Simulation summary

mBJ predicts that AsBaHfO8P (#8) ((100) biaxial strain, ε = +1.6%) (remark: doubtful) has an effective mass of electrons of 1.40 mₑ.

GLLB-SC predicts that BaSrSbCl (R3m) has an effective mass of electrons of 0.47 mₑ.

r2SCAN gives AsK2Li4P (#25) an effective mass of electrons of 0.32 mₑ.

Measurements on unstrained TiO2 (anatase, I41/amd) find an electron mass of 1 m_e (smallest effective mass, slightly oxygen-deficient). r2SCAN predicts that TiO2 (Ama2) (on the lattice of GeO2) (remark: doubtful) has an effective mass of electrons of 1.50 mₑ.

r2SCAN predicts that CsIO2 (#15) (remark: doubtful) has an effective mass of electrons of 1.08 mₑ.

r2SCAN gives Mg6ZrO8 (Fm-3m) an effective mass of electrons of 0.39 mₑ.

r2SCAN predicts that O6PtSrW (#149) has an effective mass of electrons of 3.70 mₑ.

r2SCAN predicts that N9OSi5Y3 (#57) has an effective mass of electrons of 1.10 mₑ.

r²SCAN+rVV10 gives C17H17NO4Zn (#5) an effective mass of electrons of 3.20 mₑ.

r²SCAN+rVV10 predicts that C18H18N2 (#2) has an effective mass of electrons of 13.00 mₑ.

r2SCAN gives GdS3Y (#62) an effective mass of electrons of 0.44 mₑ.

PBEsol gives delafossite CuLaO2 an effective mass of electrons of 0.73 mₑ.

r2SCAN gives CdMg2ZnTe4 (Pmm2) an effective mass of electrons of 0.16 mₑ.

r²SCAN+rVV10 gives BrOTl (#59) an effective mass of electrons of 0.21 mₑ.

PBEsol gives gahnite (zinc aluminate) an effective mass of electrons of 0.35 mₑ.

rev-vdW-DF2 gives Cl7FGe2Ti (#8) (remark: doubtful) an effective mass of electrons of 1.91 mₑ.